Simulation summary

r²SCAN gives K$_2$NaAlO$_3$ (potassium sodium aluminum oxide) in No. 67 a net moment of 0.00 μB/formula unit.
HSE06 predicts that β-AgVO$_3$ in No. 8 has a net moment of 0.00 μB/formula unit.
WC gives SmAg₂Ge₂ in I4/mmm (remark: other calculations of this phase find no net moment) a net moment of 5.72 μB/formula unit.
r²SCAN gives Ta$_3$VO (tantalum vanadium oxide) in No. 8 a net moment of 0.00 μB/formula unit.